Calculated properties

According to r2SCAN+rVV10, BaSc2Bi2O (space group P4/mmm) has a quadrupole coupling size (Sc) of 21.3 MHz, a highest NQR line (Sc) of 4.33 MHz, a field gradient Vzz (Bi) of 15.3 ×10²¹ V/m², a field gradient's asymmetry (Bi) of 0.00, a quadrupole coupling size (Bi) of 156 MHz and a highest NQR line (Bi) of 26.0 MHz.
At the HLE16 level, the neutral V_S defect (site 4 of 4) in a sheet of Hf₃PtS₈ (supercell of 36 atoms) (remark: doubtful) shows an electron affinity of 6.60 eV.